1. Ti2Cr2GaC3 in P63/mmc, double counting: fixed, bands: pbesol, kelvin: 600: PBEsol+DMFT at 600 K with a fixed double counting magnetic-ion character at the poorer band edge in DMFT, set to 0 if gapless or if a wide band determines the gap 0.00 %
2. hexagonal Sc1 Zn2 in P6/mmm: GGA-PBEsol wavenumber of the lowest-lying optical phonon at the Brillouin zone centre (negative if imaginary) 115.3 cm^-1
3. orthorhombic Ga9 Ni2 Y3 in Immm: r²SCAN G 64.1 GPa, Young modulus 157 GPa, Poisson's ratio ν 0.22, density 6.91 g/cm3, bulk modulus B 93.1 GPa, AU 0.25
4. hexagonal Ca1 P2 Pb2 in P63/mmc: HSE06 computed monolayer band gap 1.61 eV